Within r2SCAN+rVV10, the monoclinic NbTe$_{2}$(2 0 $\bar{1}$) surface (outermost layer Te, subsurface Te and Te) is found to have an E$_{vac}$ − E$_{F}$ of 5.04 eV.
A neutral S vacancy (site 6 of 6) in a sheet of TaSn3S6Se2 (36-atom cell) was studied in WC (remark: doubtful), where its E$_{vac}$ − E$_{F}$ equals 5.19 eV.
the Al$_{9}$Rh$_{3}$La$_{2}$(1 1 0) surface in Cmcm (outermost layer Al, subsurface LaRh$_{2}$Al$_{5}$) was studied in DFT (r2SCAN), where its E$_{vac}$ − E$_{F}$ equals 4.19 eV.
Within DFT (r2SCAN), the CoSi$_{3}$P$_{3}$(0 1 0) surface in Cm (no spin) is found to have an E$_{vac}$ − E$_{F}$ of 4.99 eV.